DFT results

r²SCAN, harmonic gives Al1 N2 Sc3 (space group P63/mmc) (element: Al, at: M) an upper edge divided by lower edge of the lowest-frequency gap in the r2SCAN phonon spectrum (set to 1 without a gap) of 1.06, a DFT-r2SCAN zero point energy of 60.1 meV/atom, a r2SCAN phonon entropy Sph(298 K) of 114.6 J/(mol K), a r2SCAN minimum phonon frequency at M (imaginary modes shown as negative) of 103 cm-1, a centroid of the Al-projected phonon DOS calculated with r2SCAN of 182 cm-1 and a mean force constant of Al (r2SCAN) of 62 N/m. r²SCAN+U predicts that F12 Pa1 Pu2 (space group C2/m) has an energy above the convex hull of 21 meV/atom, a DOS(EF) of 0.61 per eV per atom, a band-structure Sommerfeld coefficient γ_band of 21.6 mJ/(mol K²), a ρ of 6.80 g/cm3 and a DOS(EF) (with SOC) of 0.57 per eV per atom. r²SCAN+rVV10 predicts that amorphous Si67La33 oxynitride with 39% N (remark: a learned potential made the glass) has a vibrational entropy at 300 K of 1.97 k_B per atom and a zero-point energy (ZPE) of 90.4 meV/atom. r²SCAN+rVV10 gives Au1 Sn1 Te2 Tl1 (space group P2/c) an energy above the convex hull of 57 meV/atom, a cohesive energy (E_coh) of 3.12 eV atom⁻¹, a DOS(EF) of 0.07 per eV per atom, a band-structure Sommerfeld coefficient γ_band of 0.85 mJ/(mol K²), a ρ of 7.93 g/cm3 and a formation enthalpy with spin-orbit coupling of -0.161 eV atom⁻¹. r2SCAN predicts that YIrC2 (space group Amm2) has an energy above the convex hull of 96 meV/atom, a cohesive energy (E_coh) of 7.00 eV atom⁻¹, a DOS(EF) of 0.23 per eV per atom, a band-structure Sommerfeld coefficient γ_band of 2.12 mJ/(mol K²), a ρ of 9.34 g/cm3 and a formation enthalpy with spin-orbit coupling of -0.380 eV atom⁻¹. r2SCAN gives Rh2 Sn2 Ti1 (space group Pmmn) an energy above the convex hull of 21 meV/atom, a cohesive energy (E_coh) of 5.05 eV atom⁻¹, a DOS(EF) of 0.39 per eV per atom, a band-structure Sommerfeld coefficient γ_band of 4.60 mJ/(mol K²), a ρ of 8.87 g/cm3 and a formation enthalpy with spin-orbit coupling of -0.625 eV atom⁻¹. r2SCAN predicts that DyIr2B2 (space group Fddd) (remark: 4f levels left out) has an energy above the convex hull of 0.0 meV/atom, a DOS(EF) of 0.41 per eV per atom, a band-structure Sommerfeld coefficient γ_band of 4.80 mJ/(mol K²), a ρ of 13.02 g/cm3 and a formation enthalpy with spin-orbit coupling of -0.835 eV atom⁻¹. r2SCAN gives Ce1 Cr6 S8 (space group R-3) an energy above the convex hull of 41 meV/atom, a cohesive energy (E_coh) of 4.37 eV atom⁻¹, a DOS(EF) of 0.20 per eV per atom, a band-structure Sommerfeld coefficient γ_band of 7.0 mJ/(mol K²) and a ρ of 4.26 g/cm3. r2SCAN predicts that Pt1 Sb5 Ti10 (space group I422) has an energy above the convex hull of 0.0 meV/atom, a cohesive energy (E_coh) of 4.71 eV atom⁻¹, a DOS(EF) of 0.62 per eV per atom, a band-structure Sommerfeld coefficient γ_band of 23.4 mJ/(mol K²), a ρ of 7.33 g/cm3 and a formation enthalpy with spin-orbit coupling of -0.635 eV atom⁻¹. PBEsol+DMFT gives Nb2Co5Ni (space group Cmmm) a Sommerfeld constant of 57.320 mJ/(mol K²). r2SCAN gives Mg3Pd (space group Pmmn) an energy above the convex hull of 46 meV/atom, a cohesive energy (E_coh) of 2.68 eV atom⁻¹, a DOS(EF) of 0.38 per eV per atom, a band-structure Sommerfeld coefficient γ_band of 3.52 mJ/(mol K²) and a ρ of 4.09 g/cm3. r2SCAN gives Ge1 La2 Si2 (space group C2/m) an energy above the convex hull of 80 meV/atom, a cohesive energy (E_coh) of 4.95 eV atom⁻¹, a DOS(EF) of 0.43 per eV per atom, a band-structure Sommerfeld coefficient γ_band of 5.10 mJ/(mol K²) and a ρ of 5.58 g/cm3. r2SCAN predicts that Al1 Ni1 Ti2 (space group I4/mmm) has an energy above the convex hull of 24 meV/atom, a cohesive energy (E_coh) of 4.85 eV atom⁻¹, a DOS(EF) of 0.73 per eV per atom, a band-structure Sommerfeld coefficient γ_band of 6.92 mJ/(mol K²) and a ρ of 5.17 g/cm3. r²SCAN+rVV10 predicts that amorphous Ge39As29Te32 (remark: a learned potential made the glass) has a vibrational entropy at 300 K of 4.99 k_B per atom and a zero-point energy (ZPE) of 24.9 meV/atom. r2SCAN predicts that Al1 Cr1 Ge1 (space group P3212) has an energy above the convex hull of 116 meV/atom, a cohesive energy (E_coh) of 3.69 eV atom⁻¹, a DOS(EF) of 0.50 per eV per atom, a band-structure Sommerfeld coefficient γ_band of 3.51 mJ/(mol K²) and a ρ of 5.71 g/cm3. r2SCAN predicts that GaSnGe2 (space group I-42d) has an energy above the convex hull of 91 meV/atom, a cohesive energy (E_coh) of 3.37 eV atom⁻¹, a DOS(EF) of 0.48 per eV per atom, a band-structure Sommerfeld coefficient γ_band of 4.52 mJ/(mol K²), a ρ of 5.37 g/cm3 and a formation enthalpy with spin-orbit coupling of 0.090 eV atom⁻¹. r2SCAN predicts that Nb3B4 (space group Immm) has an energy above the convex hull of 0.0 meV/atom, a cohesive energy (E_coh) of 7.13 eV atom⁻¹, a DOS(EF) of 0.28 per eV per atom, a band-structure Sommerfeld coefficient γ_band of 4.55 mJ/(mol K²) and a ρ of 7.30 g/cm3. Measurements on Nb3B4 (Immm) find a density of 7.3 g/cm³. r2SCAN gives α-sodium metaaluminate (NaAlO2) (space group R-3m) a molar heat capacity at constant volume at 50 K of 2.8 J/(mol K), a molar heat capacity at constant volume at 100 K of 18.0 J/(mol K), a molar heat capacity at constant volume at 200 K of 52.0 J/(mol K), a molar heat capacity at constant volume at 298 K of 71.2 J/(mol K), a molar heat capacity at constant volume at 600 K of 91.2 J/(mol K) and a molar heat capacity at constant volume at 1000 K of 96.4 J/(mol K). In the lab, NaAlO2 (Pna21) shows a heat capacity of 17.61 cal/(mol K) (298 K). r2SCAN gives Ti3IrSe6 (space group R-3) an energy above the convex hull of 96 meV/atom, a cohesive energy (E_coh) of 4.72 eV atom⁻¹, a DOS(EF) of 0.56 per eV per atom, a band-structure Sommerfeld coefficient γ_band of 13.3 mJ/(mol K²), a ρ of 6.82 g/cm3 and a formation enthalpy with spin-orbit coupling of -1.080 eV atom⁻¹. r2SCAN predicts that Mo1 Ni1 Pd1 Pt1 (space group P4mm) has an energy above the convex hull of 71 meV/atom, a cohesive energy (E_coh) of 5.15 eV atom⁻¹, a DOS(EF) of 0.71 per eV per atom, a band-structure Sommerfeld coefficient γ_band of 6.68 mJ/(mol K²), a ρ of 13.55 g/cm3 and a formation enthalpy with spin-orbit coupling of -0.126 eV atom⁻¹. r²SCAN+rVV10, harmonic, at constant volume gives tetradymite-type Sb2Te2Se (element: Sb) a lattice specific heat at 298 K in the harmonic approximation (r2SCAN) of 122.5 J/(mol K). PBEsol+DMFT predicts that Ba1 Nb1 O6 Sr1 Zr1 (space group F-43m) has a Sommerfeld constant of 8.79 mJ/(mol K²). PBEsol gives anatase (titania) (TiO2) a lowest zone-centre optic mode frequency (negative when imaginary) of 139.6 cm-1, an average linear CTE at 300 K of 5.021 ×10⁻⁶ K⁻¹, a Grüneisen parameter at 300 K of 0.997, a Cp at 300 K of 56.22 J/(mol K) and an entropy at 298.15 K of 51.93 J/(mol K). In experiments on it, the linear thermal expansion coefficient is 10.2 10⁻⁶/K (anatase, polycrystal), the heat capacity is 56.7 J/(mol K) (anatase, 298 K) and the standard entropy is 49.92 J/(mol K) (anatase, 298 K). In experiments on TiO2 (phase not stated), the Grüneisen parameter is 1.72. r²SCAN+U gives nickel cobalt cyclotetraphosphate (NiCoP4O12) (space group C2/c) a vibrational entropy S_vib at T = 50 K of 16 J/(mol K), a vibrational entropy S_vib at T = 100 K of 67 J/(mol K), a vibrational entropy S_vib at T = 200 K of 178 J/(mol K), a vibrational entropy S_vib at T = 298 K of 279 J/(mol K), a vibrational entropy S_vib at T = 600 K of 513 J/(mol K) and a vibrational entropy S_vib at T = 1000 K of 720 J/(mol K). r²SCAN+U+rVV10 predicts that I6 In1 Mn1 Rb2 (space group P-1) has an energy above the convex hull of 56 meV/atom, a DOS(EF) of 0.18 per eV per atom, a band-structure Sommerfeld coefficient γ_band of 4.2 mJ/(mol K²), a ρ of 4.55 g/cm3 and a formation enthalpy with spin-orbit coupling of -1.059 eV atom⁻¹. PBEsol+DMFT gives Hf1 Nb3 P2 (space group I4mm) a Sommerfeld constant of 9.372 mJ/(mol K²). PBEsol+DMFT gives Sb1 Ti2 (space group P63/mmc) a Sommerfeld constant of 15.975 mJ/(mol K²). r2SCAN predicts that Ba1 Fe1 P2 Rh1 (space group I-4m2) has an energy above the convex hull of 19 meV/atom, a cohesive energy (E_coh) of 4.72 eV atom⁻¹, a DOS(EF) of 0.75 per eV per atom, a band-structure Sommerfeld coefficient γ_band of 8.85 mJ/(mol K²) and a ρ of 6.06 g/cm3. PBEsol+DMFT predicts that B19 TiAu (space group Pmma) (at 10 GPa) has a Sommerfeld constant of 11.770 mJ/(mol K²). r2SCAN gives Bi1 Mo1 O8 Sc2 (space group Cmmm) an energy above the convex hull of 103 meV/atom, a cohesive energy (E_coh) of 5.75 eV atom⁻¹, a DOS(EF) of 0.14 per eV per atom, a band-structure Sommerfeld coefficient γ_band of 3.8 mJ/(mol K²), a ρ of 5.82 g/cm3 and a formation enthalpy with spin-orbit coupling of -2.485 eV atom⁻¹. r2SCAN predicts that Al3GaP2As2 (space group Pmm2) has a lowest zone-centre optic mode frequency (negative when imaginary) of 89.60 cm-1, an average linear CTE at 300 K of 4.154 ×10⁻⁶ K⁻¹, a Grüneisen parameter at 300 K of 0.624, a Cp at 300 K of 172.56 J/(mol K) and an entropy at 298.15 K of 197.92 J/(mol K). r2SCAN predicts that Hf1 Se1 Te1 (space group F-43m) has a lowest zone-centre optic mode frequency (negative when imaginary) of 48.55 cm-1, an average linear CTE at 300 K of 10.59 ×10⁻⁶ K⁻¹, a Grüneisen parameter at 300 K of 0.873, a Cp at 300 K of 73.05 J/(mol K) and an entropy at 298.15 K of 124.11 J/(mol K).